Computed values

anatase HfO2 (I41/amd) by SevenNet-0 (machine-learned potential) → unit cell volume 170.8 Å³, number of atoms in the cell 12
RbIBr6 (R-3m) by PET-MAD-S 1.6 (machine-learned potential) → unit cell volume (hexagonal axes, Z = 3) 940.5 Å³
CsMgH3 (R-3m) by DFT-r2SCAN → unit cell volume (hexagonal axes) 748.3 Å³, number of formula units Z 9
Li4AlCr3O8 (P2/m) by r2SCAN+U → unit cell volume 136.8 Å³, number of formula units Z 1, volume per atom 8.550 Å³